K$_{3}$O$_{8}$P$_{2}$Tb in P2$_{1}$/m / DFT-r2SCAN / one-dimensional rms displacement of K atoms at 0 K: 0.058 Å / one-dimensional rms displacement of Tb atoms at 0 K: 0.032 Å / one-dimensional rms displacement of P atoms at 0 K: 0.041 Å / one-dimensional rms displacement of O atoms at 0 K: 0.062 Å
magnesium niobate (MgNb$_{2}$O$_{6}$) in Pbcn / DFT-r2SCAN / one-dimensional rms displacement of Mg atoms at 0 K: 0.051 Å / one-dimensional rms displacement of Nb atoms at 0 K: 0.032 Å / one-dimensional rms displacement of O atoms at 0 K: 0.054 Å